First-principles data

At the r2SCAN level, a neutral vacant sulfur site (VS) in triclinic Mo₃MgS₄ (P1̄) (S-rich conditions) shows an E_form of 3.43 eV.

According to r2SCAN, monoclinic In₂Cu (C2/c) has a plasma energy of 9.06 eV, an rms electron group velocity at E_F of 13.4 ×10⁵ m/s, a ρλ of 8.40 ×10⁻¹⁶ Ω m², a lowest free-carrier plasma energy of 8.96 eV, an ω_p,max of 9.22 eV and a figure of merit ρλ along the optimal transport axis of 7.98 ×10⁻¹⁶ Ω m².

According to r2SCAN with HSE06 band edges, Mg on Bi's site in KBi4F13 (I-4) (remark: further charges may be stable) has a zero-phonon line (ZPL) for electron capture at q = 0 of 5.03 eV, a d_FC (electron capture, initial charge state 0) of 2.82 eV, an average phonon energy ⟨ħω⟩ for electron trapping at a defect of charge 0 of 43 meV, a lower bound on the HR factor for electron capture at charge 0 of 65.5, a classical barrier for nonradiative electron capture in the 0 charge state of 0.44 eV and a PL peak position for radiative electron capture by the 0 charge state of 2.22 eV.

According to r2SCAN, rhombohedral SrRa₄H₁₀ (R3̄m) has an electric field gradient V_zz at Sr of -2.04 ×10²¹ V/m², a Sr-site field-gradient asymmetry parameter of 0.00, an abs(C_Q) for Sr of 15.1 MHz and a Sr NQR frequency ν_NQR (highest line) of 2.51 MHz.

According to r2SCAN+rVV10, Pm3̄m SmRh(110)/I4₁/amd CaCrO₄(101) has a minimum interfacial distance of 2.10 Å and an interfacial dipole of -3.09 eV.

According to r2SCAN, trigonal Sn₃Ba₉N₂ (P3̄m1) has a nearest-neighbour bond length d(Ba–N) of 2.54 Å and a nearest-neighbour bond length d(Ba–Sn) of 3.91 Å.

At the r2SCAN+rVV10 level, monoclinic C₁₂H₁₂Cu₂O₄S₄ (P2₁/c) shows a 2p-projected electron count per O site in the occupied bands of 4.7, a barycentre of the filled part of the O 2p band referenced to the valence band edge E_v of -4.86 eV, a 3p-projected electron count per S site in the occupied bands of 3.9 and a barycentre of the filled part of the S 3p band referenced to the valence band edge E_v of -4.46 eV.

At the r2SCAN+rVV10 level, triclinic C₇H₈N₂O₈ (P1̄) shows an energy above the convex hull of 161 meV atom⁻¹, a cohesive energy of 4.93 eV per atom and a ρ_calc of 1.86 g/cc.

According to r2SCAN+U, monoclinic WLiNaF₆ (C2/c) has an electron effective mass m* of 44.00 m_e.

At the r2SCAN level, orthorhombic Zn₂PtBa (Cmcm) shows an interband part of Im ε(ω) at a photon energy of 0.5 eV of 45, an interband part of Im ε(ω) at a photon energy of 0.75 eV of 42, an interband part of Im ε(ω) at a photon energy of 1 eV of 29, an interband part of Im ε(ω) at a photon energy of 1.25 eV of 22, an interband part of Im ε(ω) at a photon energy of 1.5 eV of 19 and an interband part of Im ε(ω) at a photon energy of 2 eV of 14.

At the r2SCAN+rVV10 level, monoclinic CuLaCsCl₆ (C2) shows a m_e* (DOS) of 19 m_e, an electron effective density of states (Nc) at 300 K of 2.1e+21 cm⁻³, an energy of the next same-spin conduction band above the lowest conduction band of 2.97 eV, an effective hole mass for density of states calculations of 17 m_e, a N_v at 300 K of 1.7e+21 cm⁻³ and a separation of the two highest valence bands in the VBM spin channel of 0.21 eV.

According to PBEsol with the coupling to phonons, rhombohedral Rb₂Fr₂Se (R3̄m) has a Sommerfeld coefficient of 7.95 mJ/(mol K²).

According to HSE06, CdZn4Te5 (I-4) has a calculated direct gap E_g^dir of 2.00 eV, a ρ_calc of 5.57 g/cc and a formation energy ΔE_cp relative to the most competing phases of 5 meV atom⁻¹.

At the r2SCAN level, NaZnSb (P4/nmm) shows a plasma energy of 1.23 eV, an rms electron group velocity at E_F of 3.98 ×10⁵ m/s, a ρλ of 150 ×10⁻¹⁶ Ω m², a lowest free-carrier plasma energy of 0.38 eV, an ω_p,max of 1.48 eV and a figure of merit ρλ along the optimal transport axis of 108 ×10⁻¹⁶ Ω m².

According to r2SCAN+rVV10, K2Pu2Br7 (Cmmm) has an abs(m_spin) on Pu (SOC) of 5.08 μB and a total m_s (with SOC) of 10.73 μB per formula unit.

According to r2SCAN with HSE06 band edges, a substitutional tin impurity at the indium site (SnIn) in monoclinic In₂BaO₄ (P2₁/m) (2e (0.84, 0.25, 0.89)) has an ε(0/+1) − E_v of 3.67 eV and an E_c − ε(0/+1) of 0.03 eV.